DFT results

Fe$_{2}$AlSi(111) (Pm-3m), Fe-terminated, with AlSi$_{3}$ beneath and, on the other side, terminated by 3 Fe, with Al$_{3}$Si beneath; r2SCAN meta-GGA; mean surface excess energy per unit area 1.89 J m⁻²; azimuthally averaged mean surface stress (tensile > 0) 0.6 N/m
Ba$_{2}$In$_{5}$P$_{5}$(001) (Pnma), InP-terminated, with In and P beneath and, on the other side, Ba$_{2}$InP-terminated, with InP, In and P beneath; r2SCAN+rVV10; mean surface excess energy per unit area 0.78 J m⁻²; offset of the empty surface band minimum below the bulk CBM 0.16 eV; azimuthally averaged mean surface stress (tensile > 0) 0.5 N/m